Computed values

We ran r²SCAN on Bi3B6O14 [P1] and found that its electrons per atom (filled shells, O 2p) is 4.9 and its band centre from the valence band top (filled shells, O 2p) is -3.48 eV.
We ran PBEsol on HSE06 bands + SOC on hole transport in Se$_{3}$TeZn$_{4}$ [P$\bar{4}$3m, cubic] and found that its density of states mass of all valleys at 300 K is 0.90 m_e, its effective density of states at 300 K is 2.1 ×10¹⁹ per cm³, its modelled Seebeck coefficient at 1e18 per cm3 at 300 K is 440 μV/K, its modelled highest power factor at 300 K is 11 μW/(cm K²), its electronic permittivity is 6.60 and its static permittivity is 9.5.
When ScZr4Ru5 [P4/mmm] is calculated with r²SCAN, the states at the Fermi level per eV per atom of its element (Sc 3d) is 0.21, the states at the Fermi level per eV per atom of its element (Zr 4d) is 0.20 and the states at the Fermi level per eV per atom of its element (Ru 4d) is 0.18.
We ran r²SCAN on O$_{6}$SbSr$_{2}$Zn [R$\bar{3}$, rhombohedral] and found that its states at the Fermi level per eV per atom of its element (Sr 4d) is 0.035, its states at the Fermi level per eV per atom of its element (Zn 3d) is 0.30, its states at the Fermi level per eV per atom of its element (Sb 5s) is 0.002, its states at the Fermi level per eV per atom of its element (Sb 5p) is 0.012 and its states at the Fermi level per eV per atom of its element (O 2p) is 0.76.
When Al on Ga's site next to Ge on Ga's site in wurtzite GaN [P63mc] is calculated with HSE06 (remark: shallow levels aren't counted), the only stable charge is 1 e.
When orthorhombic barium magnesium fluoride (010) on cubic germanium(110) is calculated with r²SCAN+rVV10, the work of separation is 0.43 J/m², the shortest distance across is 2.46 Å and the interface dipole is -0.65 eV.
When Al$_{5}$Si [Cmmm, orthorhombic] is calculated with r²SCAN, the bulk modulus is 92 GPa.
We ran r²SCAN on AlNi$_{6}$Sn [P4/mmm, tetragonal] (remark: the magnetic order is undecided) and found that its net magnetic moment is 0.00 μB/atom.